{"compound": "ZrNb₂VN₄", "space_group": "P2/m", "system": "spins ferromagnetic", "method": "DFT-PBEsol", "formation energy [eV per atom]": -1.35}
{"compound": "Fm-3m RbBr(110) on Pnma LaYO3(001), fit 2", "method": "r2SCAN+rVV10 with HSE06 band edges", "valence offset (film less substrate) [eV]": -1.09, "conduction offset (film less substrate) [eV]": -2.08}
{"compound": "alpha-Al₂O₃", "space_group": "R3̄c", "system": "hydrogen–lanthanum complex (Hᵢ–La_Al)", "method": "PBE0", "transition level above valence band (+2/+1) [eV]": 0.81, "transition level above valence band (+1/-1) [eV]": 6.03}
{"compound": "YAgZn", "space_group": "C2/m", "method": "DFT (r2SCAN)", "mean Bader basin volume (Y) [Å³]": 16.8, "mean Bader basin volume (Ag) [Å³]": 25.2, "mean Bader basin volume (Zn) [Å³]": 20.4}
{"compound": "Ag₂ZnSnTe₂S₂", "space_group": "Fmm2", "system": "free holes", "method": "r2SCAN + SOC", "remark": "The undoped crystal's own electrons and holes change the coefficient by 10 μV/K or more up to 10²⁰ per cm³ at 300 K, up to 10²⁰ at 600 K and up to 10²⁰ at 900 K, and the second set's often at heavier doping and lower temperature too. Those values hang on the overlap, and on giving electrons and holes the same relaxation time. r2SCAN can close a real gap. HSE06 gives these bands a gap of 0.24 eV", "Seebeck coefficient at 600 K (doping 1e+18 per cm³) [μV/K]": 12, "Seebeck coefficient at 600 K (doping 1e+19 per cm³) [μV/K]": 28, "Seebeck coefficient at 600 K (doping 1e+20 per cm³) [μV/K]": 139, "Seebeck coefficient at 600 K (doping 1e+21 per cm³) [μV/K]": 91}
{"compound": "Mg₆MnN₅", "space_group": "P6₃/mcm", "method": "DFT (r2SCAN)", "magnetic moment [μB per atom]": 0.00}
{"compound": "CsUNbO₆", "space_group": "P2₁/c", "method": "DFT (r2SCAN)", "energy above hull [meV/atom]": 0.0, "cohesive energy [eV/atom]": 6.32, "density [g/cm³]": 5.43, "formation energy with spin-orbit coupling [eV/atom]": -3.042}
{"compound": "YNi₃B₂", "space_group": "P6/mmm", "method": "DFT (r2SCAN)", "mean Bader charge (Y) [e]": 1.69, "mean Bader charge (Ni) [e]": -0.27, "mean Bader charge (B) [e]": -0.44}
{"compound": "GaAs0.5625Sb0.4375/ZnS0.4375Te0.5625 on GaAs0.5625Sb0.4375(110)", "method": "HSE06 + SOC", "remark": "this method failed a lab check: barrier for electrons", "electron barrier from the first layer into the second [eV]": 0.322}
{"compound": "TmAgTe₂", "space_group": "P3̄m1", "method": "r2SCAN+rVV10", "field gradient Vzz (Ag) [×10²¹ V/m²]": 0.06, "field gradient's asymmetry (Ag)": 0.00, "field gradient Vzz (Te) [×10²¹ V/m²]": -0.40, "field gradient's asymmetry (Te)": 0.00}
{"compound": "KHS₃", "space_group": "P2₁", "method": "diffusion Monte Carlo on cohesion (with LDA's fixed nodes, against r2SCAN+rVV10)", "correction by diffusion Monte Carlo to the cohesive energy [eV per atom]": -0.12}
{"compound": "MgZn₃Sb₃", "space_group": "R3̄", "method": "DFT (r2SCAN)", "resistivity times mean free path along worst axis [×10⁻¹⁶ Ω m²]": 47.5}
{"compound": "Co₂In₂SnSb", "space_group": "Cm", "method": "DFT (r2SCAN)", "lattice constant a [Å]": 7.481, "lattice constant b [Å]": 4.320, "lattice constant c [Å]": 7.601, "density [g/cm³]": 8.421, "mean distance to the nearest neighbour [Å]": 2.629, "mean distance from Sb to its 4 nearest neighbours [Å]": 2.639}
{"compound": "CuAu-I ordered InGaAs2", "space_group": "P-4m2", "system": "Be on Ga's site next to interstitial H, an ordered alloy", "method": "hybrid DFT (HSE06)", "net spin moment (charge 0) [μB]": 0}
{"compound": "Ca₃GeN₃", "space_group": "R3̄", "method": "DFT (r2SCAN)", "hole mass (in the ab plane) [m_e]": 3.3, "hole mass (along c) [m_e]": 0.69}
{"compound": "Zr2CrZn", "space_group": "P4/mmm", "method": "DFT (r2SCAN)", "site moments (Zr) [μB]": -0.31, "site moments (Cr) [μB]": 2.59}
{"compound": "In₂TiF₆", "space_group": "C2/m", "method": "rVV10", "volume [Å³ per atom]": 17.5}
{"compound": "FeCo14Zn", "space_group": "Amm2", "method": "DFT (r2SCAN)", "mean Bader basin volume (Fe) [Å³]": 10.8, "mean Bader basin volume (Co) [Å³]": 11.0, "mean Bader basin volume (Zn) [Å³]": 11.1}
{"compound": "Sc₂Pt₉Zn", "space_group": "P4/mmm", "method": "DFT (r2SCAN)", "permittivity at 633 nm (ε1)": 13, "permittivity at 633 nm (ε2)": 25}
{"compound": "CaMg2In4", "space_group": "I4/mmm", "method": "DFT (r2SCAN)", "electrons per atom (filled shells, In 5s)": 1.3, "band centre from the Fermi level (filled shells, In 5s) [eV]": -5.51, "electrons per atom (filled shells, In 5p)": 2.6, "band centre from the Fermi level (filled shells, In 5p) [eV]": -2.84}
{"compound": "Zn2ScAsO6", "space_group": "C2/c", "method": "DFT (r2SCAN)", "energy above hull [meV/atom]": 70, "cohesive energy [eV/atom]": 4.76, "density [g/cm³]": 5.22}
{"compound": "K3As", "space_group": "P63/mmc", "method": "HSE06 + SOC", "undoped conductivity over relaxation time (600 K) [×10¹⁸ per Ω m s]": 0.021, "undoped conductivity over relaxation time (900 K) [×10¹⁸ per Ω m s]": 0.32}
{"compound": "Na4CdTl3", "space_group": "P-4m2", "method": "DFT (r2SCAN)", "permittivity at 633 nm (ε1)": -11, "permittivity at 633 nm (ε2)": 29}
{"compound": "Mg₄SnSe₆", "space_group": "Cc", "system": "substitutional antimony on the tin site", "method": "r2SCAN+rVV10 with HSE06 band edges", "remark": "further charges may be stable", "transition level above valence band (+1/-1) [eV]": 1.81, "transition level below conduction band (+1/-1) [eV]": 0.87}